Computed values

r2SCAN run on RuHfCl₆ [P3̄1m] (remark: doubtful) finished: mean electron effective mass = 1.93 m_e
r2SCAN run on Sc2FePt9 [P4/mmm] finished: sizes of spin moments (with spin-orbit coupling, Fe) = 3.63 μB, net spin moment (with spin-orbit coupling) = 5.19 μB per formula unit
PBEsol run on TiNb4 [I4/m] finished: logarithmic mean energy of the phonons that couple = 14.0 meV, London penetration depth without defects = 52 nm, spread of the superconducting gap over the Fermi surface = 21 %
r2SCAN run on GaSrH₅ [Pnma] finished: bulk over shear modulus = 1.64, longitudinal sound speed = 4.01 km/s, transverse sound speed = 2.33 km/s, mean sound speed = 2.58 km/s, Debye temperature = 331 K, minimum lattice thermal conductivity = 0.89 W/(m K)
r2SCAN run on SnRhTi [Cm] finished: shear modulus = 59.5 GPa, Young's modulus = 156 GPa, Poisson ratio = 0.31, density = 8.06 g/cm³, hydrostatic bulk modulus = 136 GPa, universal anisotropy index = 0.28
r2SCAN run on MgZrAgZn [F-43m] finished: formation energy = -0.2 eV/atom
r²SCAN+rVV10 with HSE06 band edges run on orthorhombic BaMgF₄(010)/cubic SrF₂(110) stack finished: valence offset (film less substrate) = -0.263 eV, conduction offset (film less substrate) = 0.130 eV
r2SCAN run on YAu4In3 [R-3m] finished: states at the Fermi level per eV per atom of its element (Y 4d) = 0.76, states at the Fermi level per eV per atom of its element (Au 5d) = 0.080, states at the Fermi level per eV per atom of its element (In 5s) = 0.079, states at the Fermi level per eV per atom of its element (In 5p) = 0.47
r²SCAN+rVV10 run on C₂₈H₃₂CdN₂O₄P₂S₄ [P1̄] finished: bulk modulus = 11 GPa
HSE06 run on AgUBr6 [C2] finished: calculated band gap = 2.3 eV
HSE06 run on Mo₂SeTe₃ [Cm], 2D sheet, 2-layer slab finished: mean electron effective mass = 0.62 m_e
r²SCAN+U shifted to the HSE06 gap run on MgVF6 [C2] finished: onset of direct absorption at 1 per μm = 3.47 eV, calculated onset above band gap = 0.24 eV, onset of direct absorption at 10 per μm = 5.99 eV, direct absorption at 589 nm = 0.00 per μm, efficiency of an ideal solar cell 0.5 μm thick by direct absorption = 1.0 %